We ran SevenNet-l3i5 (machine-learned potential) on In3Ga2P2Sb3 (R3m) (+1% uniaxial strain along [0001]) and found that its softest optical mode frequency at q = 0 (negative if unstable) is 26.12 1/cm.
When V12MnGe3 (Pmmm) is calculated with r2SCAN, the formation energy from the elements is -0.3 eV atom⁻¹.
We ran r2SCAN+rVV10 with HSE06 band edges on Li replacing Cd in CsHoCdTe3 (Cmcm, no. 63) (at the allowed chemical potentials that minimize its formation energy) and found that its defect formation enthalpy with the Fermi energy at midgap is -0.35 eV.
When LuNb2B4 (Immm, no. 71) is calculated with anisotropic Eliashberg theory in r2SCAN, the anisotropic Migdal–Eliashberg critical temperature Tc calculated with r²SCAN is 0.0 K.